First-principles data

tin monocarbide (SnC) (space group P-6m2, no. 187)
functional: r²SCAN
electronic density of states near the Fermi level (within about 0.2 eV): 0.449 states/eV per atom
⟨vF⟩: 8.091 10⁵ m/s
energy difference ΔE with respect to the R3m phase: 940.9 meV/atom

InAgPtSc, (110) film, approx. thickness 12 Å, Au instead of the outermost Ag
functional: PBEsol
remark: doubtful
electronic density of states near the Fermi level (within about 0.2 eV): 0.512 states/eV per atom

CV2 (space group P-3m1, no. 164), [0001] axis strained uniaxially by -2.4%
functional: LDA
electronic density of states near the Fermi level (within about 0.2 eV): 0.650 states/eV per atom
⟨vF⟩: 2.195 10⁵ m/s

Sn2TaS4Se2 (space group P3m1, no. 156)
functional: r2SCAN-L
electronic density of states near the Fermi level (within about 0.2 eV): 0.306 states/eV per atom

Nb4Ta3 (space group I4/mmm, no. 139), (110) in-plane biaxial strain of -1.5%
functional: mBEEF
electronic density of states near the Fermi level (within about 0.2 eV): 1.471 states/eV per atom

Sc6N (space group P-31m, no. 162)
functional: HSE06
electronic density of states near the Fermi level (within about 0.2 eV): 1.041 states/eV per atom

neptunium (Np) (space group P4/nmm, no. 129)
functional: LDA (VWN)
electronic density of states near the Fermi level (within about 0.2 eV): 2.091 states/eV per atom
⟨vF⟩: 2.208 10⁵ m/s

Nb6PdGa (space group Pm-3)
functional: r²SCAN
electronic density of states near the Fermi level (within about 0.2 eV): 1.463 states/eV per atom

Nb3TaAsP3 (space group Cm, no. 8), -4.5% biaxial (001) strain at constant perpendicular cell length
functional: PBEsol
electronic density of states near the Fermi level (within about 0.2 eV): 0.128 states/eV per atom
energy difference ΔE with respect to the unstrained lattice: 101.4 meV/atom
average in-plane normal stress (+ tensile, − compressive): -24.70 GPa

(110)-oriented AlInScY surface (space group F-43m, no. 216), 5.0 Å thick
functional: HSE06
electronic density of states near the Fermi level (within about 0.2 eV): 0.709 states/eV per atom

ZnLaSi (space group Imma, no. 74)
functional: vdW-DF2
electronic density of states near the Fermi level (within about 0.2 eV): 0.561 states/eV per atom

(0001)-oriented IrSr3N3 surface (space group P63/m, no. 176), 13.1 Å thick
functional: r2SCAN+D3(BJ)
electronic density of states near the Fermi level (within about 0.2 eV): 0.808 states/eV per atom

MnFe2Sn (space group Fm-3m)
functional: PBEsol+SOC
remark: not the ground state
electronic density of states near the Fermi level (within about 0.2 eV): 1.159 states/eV per atom
largest on-site spin moment: 2.747 μB
max. abs. orbital moment on a single atom: 0.027 μB

VTiSiC3 (space group P3m1), +1.2% shear strain between [11-20] and [1-100]
functional: MS2
electronic density of states near the Fermi level (within about 0.2 eV): 0.349 states/eV per atom

Pt5ScSb (space group P4/mmm, no. 123)
functional: r2SCAN+D3(BJ)
electronic density of states near the Fermi level (within about 0.2 eV): 0.149 states/eV per atom

Ru3CuW (space group Cm, no. 8)
functional: r²SCAN
electronic density of states near the Fermi level (within about 0.2 eV): 0.753 states/eV per atom

SnInAg (space group Amm2, no. 38)
functional: HISS
electronic density of states near the Fermi level (within about 0.2 eV): 0.393 states/eV per atom
⟨vF⟩: 10.18 10⁵ m/s

Pd2TaMg (space group Cmmm, no. 65)
functional: PBEsol
electronic density of states near the Fermi level (within about 0.2 eV): 0.646 states/eV per atom

Au4ScCa (space group P4/mmm, no. 123)
functional: r2SCAN+rVV10+SOC
electronic density of states near the Fermi level (within about 0.2 eV): 0.451 states/eV per atom

nickel diphosphide (NiP2) (space group Pnnm, no. 58), constrained to the NiAs2 lattice
functional: LDA
electronic density of states near the Fermi level (within about 0.2 eV): 0.396 states/eV per atom

Nb3CN2 (space group Cm, no. 8)
functional: TPSS
electronic density of states near the Fermi level (within about 0.2 eV): 0.461 states/eV per atom

Fe3PtPd4 (space group Pmmm)
functional: AM05
electronic density of states near the Fermi level (within about 0.2 eV): 0.807 states/eV per atom
spin polarization near the Fermi level: -63.14 %
largest on-site spin moment: 3.089 μB

(010)-oriented Sn2In3Mg surface (space group Cmmm, no. 65), 21.4 Å thick
functional: r²SCAN
remark: doubtful
electronic density of states near the Fermi level (within about 0.2 eV): 0.390 states/eV per atom

NbTiAl (space group Imma), on the lattice of NbVAl
functional: r²SCAN
electronic density of states near the Fermi level (within about 0.2 eV): 0.857 states/eV per atom
unscreened plasma energy averaged over polarisation directions: 3.991 eV
orientationally averaged ρλ figure of merit: 11.29 10⁻¹⁶ Ω m²

titanium(III) phosphide (TiP) (space group Fm-3m, no. 225)
functional: rev-vdW-DF2
electronic density of states near the Fermi level (within about 0.2 eV): 0.657 states/eV per atom
⟨vF⟩: 5.106 10⁵ m/s

ZrTaCN (space group Pmm2, no. 25)
functional: LDA
electronic density of states near the Fermi level (within about 0.2 eV): 0.242 states/eV per atom

In3Sc2Hf3 (space group Immm, no. 71)
functional: PBEsol
electronic density of states near the Fermi level (within about 0.2 eV): 0.753 states/eV per atom
isotropic shear modulus μ (Hill approximation): 48.47 GPa
Hill-averaged Young's modulus: 124.4 GPa
Hill-averaged Poisson ratio: 0.283
longitudinal wave velocity of the polycrystalline aggregate: 4.122 km s⁻¹
S-wave velocity of the polycrystalline material: 2.266 km s⁻¹

GeSiC (space group Imm2, no. 44), uniaxial ε_[100] = +3%, ε⊥ = 0
functional: WC
electronic density of states near the Fermi level (within about 0.2 eV): 0.068 states/eV per atom

Al3AgPtRu (space group Amm2, no. 38), constrained to the RuPtCuAl3 lattice
functional: HSE06
electronic density of states near the Fermi level (within about 0.2 eV): 0.355 states/eV per atom

Rh8V (space group I4/mmm, no. 139)
functional: HISS
remark: doubtful: the average over energy may be far from the value at the Fermi level itself, and can even change the other way
electronic density of states near the Fermi level (within about 0.2 eV): 0.627 states/eV per atom

W2V5Zr (space group I4/mmm, no. 139)
functional: HSE06
electronic density of states near the Fermi level (within about 0.2 eV): 1.214 states/eV per atom

Al2Y6C (space group Fm-3m, no. 225)
functional: r²SCAN
remark: doubtful: the average over energy may be far from the value at the Fermi level itself, and can even change the other way
electronic density of states near the Fermi level (within about 0.2 eV): 0.677 states/eV per atom